At the DFT (r2SCAN) level, La2Rh4PtSn3 (space group P-4m2) shows a plasma frequency of 3.16 eV, a √⟨v_F²⟩ of 3.71 ×10⁵ m/s, a product of resistivity and mean free path of 19.4 ×10⁻¹⁶ Ω m², a minimum plasma frequency of 1.96 eV, a maximum plasma energy ħω_p of 3.62 eV and a ρ0λ along the best axis of 15.5 ×10⁻¹⁶ Ω m².
According to DFT (r2SCAN), LaCu8Zn4 (space group I4/mmm) has a plasma frequency of 4.98 eV, a √⟨v_F²⟩ of 5.61 ×10⁵ m/s, a product of resistivity and mean free path of 12.2 ×10⁻¹⁶ Ω m², a minimum plasma frequency of 4.52 eV, a maximum plasma energy ħω_p of 5.20 eV and a ρ0λ along the best axis of 11.4 ×10⁻¹⁶ Ω m².
At the DFT (r2SCAN) level, GdIn3 (space group Pm-3m) shows a plasma frequency of 5.49 eV, a √⟨v_F²⟩ of 7.83 ×10⁵ m/s and a product of resistivity and mean free path of 13.7 ×10⁻¹⁶ Ω m².
According to DFT (r2SCAN), Y5Pd4Ga (space group P4/mmm) has a plasma frequency of 4.84 eV, a √⟨v_F²⟩ of 5.89 ×10⁵ m/s, a product of resistivity and mean free path of 13.1 ×10⁻¹⁶ Ω m², a minimum plasma frequency of 4.02 eV, a maximum plasma energy ħω_p of 5.20 eV and a ρ0λ along the best axis of 11.4 ×10⁻¹⁶ Ω m².
According to DFT (r2SCAN), Zr6PtZn5 (space group Immm) has a plasma frequency of 2.38 eV, a √⟨v_F²⟩ of 2.46 ×10⁵ m/s, a product of resistivity and mean free path of 23.1 ×10⁻¹⁶ Ω m², a minimum plasma frequency of 1.94 eV, a maximum plasma energy ħω_p of 2.73 eV and a ρ0λ along the best axis of 18.3 ×10⁻¹⁶ Ω m².
According to DFT (r2SCAN), SrCaRh (space group Pmma) has a plasma frequency of 2.23 eV, a √⟨v_F²⟩ of 3.32 ×10⁵ m/s, a product of resistivity and mean free path of 34.9 ×10⁻¹⁶ Ω m², a minimum plasma frequency of 1.53 eV, a maximum plasma energy ħω_p of 2.51 eV and a ρ0λ along the best axis of 27.2 ×10⁻¹⁶ Ω m².
According to r2SCAN+rVV10, RbHg2F8 (space group C2/m) has a plasma frequency of 0.42 eV, a √⟨v_F²⟩ of 0.37 ×10⁵ m/s, a product of resistivity and mean free path of 115 ×10⁻¹⁶ Ω m², a minimum plasma frequency of 0.18 eV, a maximum plasma energy ħω_p of 0.51 eV and a ρ0λ along the best axis of 77.9 ×10⁻¹⁶ Ω m².
At the DFT (r2SCAN) level, Ni5Zn2Sn (space group I4/mmm) shows a plasma frequency of 4.91 eV, a √⟨v_F²⟩ of 4.93 ×10⁵ m/s, a product of resistivity and mean free path of 10.4 ×10⁻¹⁶ Ω m², a minimum plasma frequency of 4.40 eV, a maximum plasma energy ħω_p of 5.79 eV and a ρ0λ along the best axis of 7.60 ×10⁻¹⁶ Ω m².
At the DFT (r2SCAN) level, Zr5Ir2Bi2 (space group Cmce) shows a plasma frequency of 2.31 eV, a √⟨v_F²⟩ of 2.44 ×10⁵ m/s, a product of resistivity and mean free path of 24.5 ×10⁻¹⁶ Ω m², a minimum plasma frequency of 1.86 eV, a maximum plasma energy ħω_p of 2.56 eV and a ρ0λ along the best axis of 19.8 ×10⁻¹⁶ Ω m².
At the DFT (r2SCAN) level, Sc2CoGe3 (space group Cm) shows a plasma frequency of 2.95 eV, a √⟨v_F²⟩ of 3.43 ×10⁵ m/s, a product of resistivity and mean free path of 20.3 ×10⁻¹⁶ Ω m², a minimum plasma frequency of 2.40 eV, a maximum plasma energy ħω_p of 3.24 eV and a ρ0λ along the best axis of 17.3 ×10⁻¹⁶ Ω m².
According to DFT (r2SCAN), body-centered cubic Au has a plasma frequency of 9.41 eV, a √⟨v_F²⟩ of 14.9 ×10⁵ m/s and a product of resistivity and mean free path of 8.31 ×10⁻¹⁶ Ω m². Experimentally, Au (Fm-3m) has a plasma energy of 9.02 eV (Drude fit to measurements, epsilon infinity taken as 1).
According to DFT (r2SCAN), Sc2NiP (space group Amm2) has a plasma frequency of 3.00 eV, a √⟨v_F²⟩ of 3.52 ×10⁵ m/s, a product of resistivity and mean free path of 20.4 ×10⁻¹⁶ Ω m², a minimum plasma frequency of 2.08 eV, a maximum plasma energy ħω_p of 4.11 eV and a ρ0λ along the best axis of 11.7 ×10⁻¹⁶ Ω m².
According to DFT (r2SCAN), Pt4Cu3Ge (space group I4/mmm) has a plasma frequency of 6.30 eV, a √⟨v_F²⟩ of 7.93 ×10⁵ m/s, a product of resistivity and mean free path of 10.2 ×10⁻¹⁶ Ω m², a minimum plasma frequency of 5.73 eV, a maximum plasma energy ħω_p of 7.32 eV and a ρ0λ along the best axis of 7.81 ×10⁻¹⁶ Ω m².
According to DFT (r2SCAN), UNi2Sn (space group Fm-3m) has a plasma frequency of 2.56 eV, a √⟨v_F²⟩ of 1.76 ×10⁵ m/s and a product of resistivity and mean free path of 17.1 ×10⁻¹⁶ Ω m².
At the DFT (r2SCAN) level, Sc2HfZn2 (space group Cmcm) shows a plasma frequency of 2.82 eV, a √⟨v_F²⟩ of 2.40 ×10⁵ m/s, a product of resistivity and mean free path of 16.8 ×10⁻¹⁶ Ω m², a minimum plasma frequency of 1.77 eV, a maximum plasma energy ħω_p of 3.37 eV and a ρ0λ along the best axis of 12.4 ×10⁻¹⁶ Ω m².
According to DFT (r2SCAN), YInAl (space group P-6m2) has a plasma frequency of 4.55 eV, a √⟨v_F²⟩ of 6.89 ×10⁵ m/s, a product of resistivity and mean free path of 17.6 ×10⁻¹⁶ Ω m², a minimum plasma frequency of 3.95 eV, a maximum plasma energy ħω_p of 5.55 eV and a ρ0λ along the best axis of 13.0 ×10⁻¹⁶ Ω m².
According to DFT (r2SCAN), Sr3PtP4 (space group Immm) has a plasma frequency of 1.63 eV, a √⟨v_F²⟩ of 3.77 ×10⁵ m/s, a product of resistivity and mean free path of 76.4 ×10⁻¹⁶ Ω m², a minimum plasma frequency of 0.54 eV, a maximum plasma energy ħω_p of 2.37 eV and a ρ0λ along the best axis of 39.3 ×10⁻¹⁶ Ω m².
According to DFT (r2SCAN), Pd12In3Ge (space group P4/mmm) has a plasma frequency of 3.85 eV, a √⟨v_F²⟩ of 3.60 ×10⁵ m/s, a product of resistivity and mean free path of 14.0 ×10⁻¹⁶ Ω m², a minimum plasma frequency of 3.44 eV, a maximum plasma energy ħω_p of 4.05 eV and a ρ0λ along the best axis of 13.2 ×10⁻¹⁶ Ω m².
According to DFT (r2SCAN), Hf4Co2IrCu (space group R-3m) has a plasma frequency of 2.99 eV, a √⟨v_F²⟩ of 4.04 ×10⁵ m/s, a product of resistivity and mean free path of 23.4 ×10⁻¹⁶ Ω m², a minimum plasma frequency of 2.92 eV, a maximum plasma energy ħω_p of 3.12 eV and a ρ0λ along the best axis of 21.2 ×10⁻¹⁶ Ω m².
At the DFT (r2SCAN) level, La5Sc4In4 (space group I4/m) shows a plasma frequency of 1.59 eV, a √⟨v_F²⟩ of 2.18 ×10⁵ m/s, a product of resistivity and mean free path of 45.1 ×10⁻¹⁶ Ω m², a minimum plasma frequency of 1.25 eV, a maximum plasma energy ħω_p of 2.11 eV and a ρ0λ along the best axis of 25.2 ×10⁻¹⁶ Ω m².